CdZn2Te3 (Cc) | r2SCAN (remark: signs depend on the cell's orientation) | d33 (SHG) 66.6 pm/V | d11 (SHG) -48.8 pm/V | d12 (SHG) 48.2 pm/V | d32 (SHG) -34.1 pm/V | d31 (SHG) -33.7 pm/V | d13 (SHG) 0.66 pm/V
orthorhombic Pt2Pd2P (No. 37) | r2SCAN | Im ε_inter at ħω = 3 eV 12 | Im ε_inter at ħω = 5 eV 8.2
cubic TaN (100)/Mn2Au (001) stack | r2SCAN+rVV10 | separation work 1.76 J m-2 | closest atomic contact across the interface 2.55 Å | contact potential -0.67 eV
InAsS3 (C2/m) | TASK | electron effective mass m* 0.61 m_0
tetragonal TaO5P (No. 85) | r2SCAN | specific heat at constant volume at 298 K 0.391 J/g·K
GaNbF6 (R-3), electrons | HSE06+SOC (remark: The electrons are so heavy that they may hop rather than move in bands, which the calculation assumes) | S (900 K, doping 1e+18 cm⁻³) -865 μV/K | S (900 K, doping 1e+19 cm⁻³) -666 μV/K | S (900 K, doping 1e+20 cm⁻³) -468 μV/K | S (900 K, doping 1e+21 cm⁻³) -268 μV/K
KO (110)/Ca4Sb2O (001) stack, lattice match 2 | r2SCAN+rVV10 | separation work 0.794 J m-2 | closest atomic contact across the interface 2.31 Å | interfacial dipole -3.06 eV
WP2 (C2/m), +3% uniaxial strain along [100], other dimensions held | PET-MAD-S 1.6 (machine-learned potential) | lowest optical phonon frequency at Γ (imaginary shown as negative) 129.1 cm^-1
half-Heusler NiTiGe, temperature: 300 | r2SCAN | r2SCAN BTE lattice thermal conductivity along c at 300 K 26.16 W/mK
triclinic ZrHf7O16 (No. 1) | r2SCAN | G-modulus 117 GPa | Young's modulus of elasticity 298 GPa | Poisson's coefficient ν 0.27 | density 9.90 g/cc | bulk modulus −V(∂P/∂V) 220 GPa | elastic anisotropy index Aᵁ 0.18
MgCdHg2Te4 (P3m1) | r2SCAN | harmonic mean of the directional hole effective masses 0.114 m_0
orthorhombic Ni2MgY2 (No. 71) | r2SCAN | unscreened intraband plasma energy 3.93 eV | minimum unscreened ħω_p over polarizations 3.15 eV | first (lowest) plasmon energy 12.63 eV | LSPR quality factor −ε′/ε″ (λ = 633 nm) 0.20 | solar-weighted absorptance of an optically thick sample 40 % | luminous transmittance of a 10 nm thick film 28 %